Q: What does LDA give for InSnBi [F-43m]?
A: The cell volume V is 365.8 Å³, the number of formula units Z is 4 and the volume per atom is 30.48 Å³.

Q: What does SevenNet-l3i5 (machine-learned potential) give for Sc2OSeF2 [R-3m, #166]?
A: The cell volume V (hexagonal axes) is 493.1 Å³ and the number of formula units Z is 6.

Q: What does r2SCAN+rVV10 give for Rb2CeSm2Se6 [C2/m]?
A: The unit-cell volume is 742.9 Å³ and the number of formula units Z is 2.

Q: What does PBEsol give for MoTc6Ni [P-6m2]?
A: The volume of the unit cell is 110.0 Å³ and the number of formula units Z is 1.

Q: What does r2SCAN give for LaMgSn [Pnma]?
A: The volume of the conventional unit cell is 340.9 Å³ and the number of atoms in the cell is 12.

Task: estimate the r2SCAN result for Co7Si18 [R-3m, #166].
Answer: cell volume V (hexagonal axes) 1014 Å³ and number of atoms in the cell 75

Task: estimate the r2SCAN result for Rb2UTcO6 [Fm-3m, #225].
Answer: cell volume (Z = 4) 565.6 Å³

Q: What does r2SCAN+rVV10 give for ThBr3Cl [C2/m, #12]?
A: The unit-cell volume (Z = 4) is 634.0 Å³.